{"formula": "Ba₃Ag₄Sn₂", "sg": "C2/m, #12", "xc": "r²SCAN", "energy above the hull (EAH) [meV per atom]": 55, "E_coh per atom [eV/atom]": 3.11, "electronic density of states at the Fermi level N(E_F) [per eV per atom]": 0.48, "γ_bare [mJ/(mol K²)]": 10.17, "density [g/cc]": 6.20, "ΔE_f with SOC [eV/atom]": -0.432}
{"formula": "LaPdAl", "sg": "Pbcm, #57", "xc": "r²SCAN", "energy above the hull (EAH) [meV per atom]": 38, "E_coh per atom [eV/atom]": 4.67, "electronic density of states at the Fermi level N(E_F) [per eV per atom]": 0.74, "γ_bare [mJ/(mol K²)]": 5.25, "density [g/cc]": 6.88}
{"formula": "BaIn₂Sn₃", "sg": "P6/mmm, #191", "xc": "r²SCAN", "energy above the hull (EAH) [meV per atom]": 173, "E_coh per atom [eV/atom]": 2.98, "electronic density of states at the Fermi level N(E_F) [per eV per atom]": 0.50, "γ_bare [mJ/(mol K²)]": 7.08, "density [g/cc]": 6.37, "ΔE_f with SOC [eV/atom]": -0.214}
{"formula": "Na₂Cu₂S₃", "sg": "C2/m, #12", "xc": "r²SCAN", "energy above the hull (EAH) [meV per atom]": 23, "E_coh per atom [eV/atom]": 3.41, "electronic density of states at the Fermi level N(E_F) [per eV per atom]": 0.59, "γ_bare [mJ/(mol K²)]": 9.66, "density [g/cc]": 3.56}
{"formula": "Mg₃PdGa₃Si₂", "sg": "P6̄2m, #189", "xc": "r²SCAN", "energy above the hull (EAH) [meV per atom]": 32, "E_coh per atom [eV/atom]": 3.27, "electronic density of states at the Fermi level N(E_F) [per eV per atom]": 0.17, "γ_bare [mJ/(mol K²)]": 3.60, "density [g/cc]": 4.81}
{"formula": "ZrPd₇Al₂", "sg": "I4/mmm, #139", "xc": "r²SCAN", "energy above the hull (EAH) [meV per atom]": 89, "E_coh per atom [eV/atom]": 4.90, "electronic density of states at the Fermi level N(E_F) [per eV per atom]": 0.35, "γ_bare [mJ/(mol K²)]": 8.2, "density [g/cc]": 9.22}
{"formula": "Y2Zn7In", "sg": "P-4m2", "xc": "r²SCAN", "energy above the hull (EAH) [meV per atom]": 36, "E_coh per atom [eV/atom]": 2.46, "electronic density of states at the Fermi level N(E_F) [per eV per atom]": 0.46, "γ_bare [mJ/(mol K²)]": 10.9, "density [g/cc]": 6.73}
{"formula": "K₃CrNp₃S₈", "sg": "R3̄m, #166", "xc": "r²SCAN+rVV10", "energy above the hull (EAH) [meV per atom]": 54, "E_coh per atom [eV/atom]": 4.77, "electronic density of states at the Fermi level N(E_F) [per eV per atom]": 0.18, "γ_bare [mJ/(mol K²)]": 6.3, "density [g/cc]": 4.71, "ΔE_f with SOC [eV/atom]": -1.693}
{"formula": "CaYGa", "sg": "Pnma, #62", "xc": "r²SCAN", "energy above the hull (EAH) [meV per atom]": 21, "E_coh per atom [eV/atom]": 3.50, "electronic density of states at the Fermi level N(E_F) [per eV per atom]": 0.08, "γ_bare [mJ/(mol K²)]": 0.57, "density [g/cc]": 4.08}
{"formula": "ScHfP₂", "sg": "R3̄m, #166", "xc": "r²SCAN", "energy above the hull (EAH) [meV per atom]": 7, "E_coh per atom [eV/atom]": 5.87, "electronic density of states at the Fermi level N(E_F) [per eV per atom]": 0.35, "γ_bare [mJ/(mol K²)]": 3.32, "density [g/cc]": 6.50, "ΔE_f with SOC [eV/atom]": -1.574}
{"formula": "Sr₂RhAs", "sg": "Amm2, #38", "xc": "r²SCAN+rVV10", "energy above the hull (EAH) [meV per atom]": 132, "E_coh per atom [eV/atom]": 4.01, "electronic density of states at the Fermi level N(E_F) [per eV per atom]": 0.32, "γ_bare [mJ/(mol K²)]": 3.04, "density [g/cc]": 5.45}
{"formula": "Ti₅InGa₄", "sg": "P4/mmm, #123", "xc": "r²SCAN", "energy above the hull (EAH) [meV per atom]": 18, "E_coh per atom [eV/atom]": 4.18, "electronic density of states at the Fermi level N(E_F) [per eV per atom]": 0.64, "γ_bare [mJ/(mol K²)]": 15.1, "density [g/cc]": 6.51}
{"formula": "h-HfRuP", "xc": "r²SCAN", "energy above the hull (EAH) [meV per atom]": 14, "E_coh per atom [eV/atom]": 6.49, "electronic density of states at the Fermi level N(E_F) [per eV per atom]": 0.70, "γ_bare [mJ/(mol K²)]": 4.95, "density [g/cc]": 11.55, "ΔE_f with SOC [eV/atom]": -1.143}
{"formula": "LiNdSn", "sg": "P6₃mc, #186", "xc": "r²SCAN", "remark": "4f levels left out", "energy above the hull (EAH) [meV per atom]": 0.0, "electronic density of states at the Fermi level N(E_F) [per eV per atom]": 0.17, "γ_bare [mJ/(mol K²)]": 1.17, "density [g/cc]": 5.92, "ΔE_f with SOC [eV/atom]": -0.772}
{"formula": "Zn₂GaAl₄", "sg": "R3̄m, #166", "xc": "r²SCAN", "energy above the hull (EAH) [meV per atom]": 50, "E_coh per atom [eV/atom]": 2.83, "electronic density of states at the Fermi level N(E_F) [per eV per atom]": 0.32, "γ_bare [mJ/(mol K²)]": 5.32, "density [g/cc]": 4.66}
{"formula": "AuBi₂As", "sg": "R3̄m, #166", "xc": "r²SCAN+rVV10", "energy above the hull (EAH) [meV per atom]": 53, "E_coh per atom [eV/atom]": 2.96, "electronic density of states at the Fermi level N(E_F) [per eV per atom]": 0.43, "γ_bare [mJ/(mol K²)]": 4.08, "density [g/cc]": 11.18, "ΔE_f with SOC [eV/atom]": 0.079}